Rb$_3$Cu$_5$O$_4$ [P2$_1$/c]
functional: DFT-r2SCAN
unit-cell volume (48 atoms): 996.5 Å³

Sn4Ge4SeS3Te4 [Cm]
functional: r²SCAN+rVV10
volume of the unit cell: 859.0 Å³
number of formula units Z: 2

CsPbI$_2$Br [Pmmm]
functional: DFT-PBEsol
unit-cell volume (5 atoms): 218.5 Å³

CoWP [Pnma]
functional: DFT-PBEsol
cell volume (Z = 4): 142.3 Å³

Cu4Mg2TiSnS2Te6 [Cm]
functional: DFT-r2SCAN
unit cell volume: 854.4 Å³
number of atoms in the cell: 32

CsNa$_2$CuS$_2$ [I4/mmm]
functional: r²SCAN+rVV10
cell volume: 326.5 Å³
number of atoms in the cell: 12

Zr3NbCu8Si8 [P4/mmm]
functional: DFT-r2SCAN
unit cell volume (20 atoms): 281.6 Å³
volume per atom: 14.08 Å³

layered LiRhO$_2$
functional: DFT-r2SCAN
unit cell volume (hexagonal axes, Z = 3): 113.2 Å³
volume per atom: 9.432 Å³

lithium niobite (LiNbO$_2$) [P3m1]
functional: DFT-PBEsol
volume of the unit cell: 157.0 Å³
number of formula units Z: 4
volume per atom: 9.810 Å³

GeO2 [Pna21]
functional: r²SCAN+rVV10
conventional cell volume: 176.5 Å³
number of atoms in the cell: 12
volume per atom: 14.71 Å³

PtNiCuAl$_3$ [P4mm]
functional: SevenNet-l3i5 (machine-learned potential)
unit cell volume (Z = 1): 80.47 Å³

CaF2-type nickel disilicide
functional: SevenNet-0 (machine-learned potential)
volume of the unit cell (Z = 4): 160.8 Å³

WRuSi2 [P-6m2]
functional: DFT-PBEsol
volume of the conventional unit cell (4 atoms): 56.85 Å³

ordered Cs$_{0.75}$Rb$_{0.25}$ScS$_2$ [R3m]
functional: DFT-PBEsol
volume of the conventional unit cell (hexagonal axes): 1182 Å³
number of atoms in the cell: 48
volume per atom: 24.62 Å³

SnBrF [Cmce]
functional: r²SCAN+rVV10
unit cell volume (Z = 8): 553.7 Å³
volume per atom: 23.07 Å³

La$_6$Al$_3$ZnCd$_2$ [Cmmm]
functional: DFT-PBEsol
unit cell volume (Z = 2): 646.7 Å³

CdHgZn$_2$Se$_4$ [P3m1]
functional: PET-OMAD-S (machine-learned potential)
volume of the unit cell: 202.6 Å³
number of formula units Z: 1

BaSn [Cmcm]
functional: DFT-PBE
conventional cell volume: 326.2 Å³
number of formula units Z: 4

Ni$_2$AgCu$_5$ [Pmm2]
functional: DFT-r2SCAN
cell volume V: 95.09 Å³
number of formula units Z: 1

SnPbSi2P2As2 [Cm]
functional: DFT-PBE
unit cell volume: 656.9 Å³
number of formula units Z: 4

RbTl$_2$U$_3$Se$_8$ [Cm]
functional: r²SCAN+rVV10
conventional cell volume: 952.3 Å³
number of atoms in the cell: 28

NH4MnCl3 [P21/c]
functional: r²SCAN+U+rVV10
conventional cell volume: 529.2 Å³
number of formula units Z: 4

Sb$_4$P$_3$I$_3$ [Pm]
functional: DFT-PBEsol
unit cell volume (Z = 2): 577.1 Å³
volume per atom: 28.85 Å³

CeIrAl4Ge2 [P4/mmm]
functional: mBEEF
remark: doubtful
unit cell volume (Z = 1): 146.4 Å³
volume per atom: 18.30 Å³

Hf$_2$TiCrN$_4$ [I$\bar{4}$m2]
functional: DFT-r2SCAN
unit cell volume: 170.0 Å³
number of formula units Z: 2
volume per atom: 10.63 Å³

bcc niobium
functional: MEAM (force field)
unit-cell volume: 36.02 Å³
number of atoms in the cell: 2

SrMg [Pm$\bar{3}$m]
functional: TM
unit cell volume (2 atoms): 70.89 Å³

FeCoNi$_4$ [Pmmm]
functional: DFT-r2SCAN
cell volume: 64.47 Å³
number of atoms in the cell: 6

neptunium monophosphide (NpP) [Fm$\bar{3}$m]
functional: DFT-HSE06
cell volume (Z = 4): 180.6 Å³

RbAu$_3$S$_2$ [C2/m]
functional: DFT-PBE
cell volume (24 atoms): 719.1 Å³
volume per atom: 29.96 Å³

TaCo$_2$Ni [R$\bar{3}$m]
functional: DFT-PBEsol
unit cell volume (hexagonal axes, 36 atoms): 418.9 Å³

CdGeBi$_2$ [I$\bar{4}$2d]
functional: r²SCAN+rVV10
unit cell volume: 547.0 Å³
number of atoms in the cell: 16